DFT results

crystal	space group	method	V/N [Å3/atom]
La2Au2In	No. 127	r2SCAN meta-GGA	26.8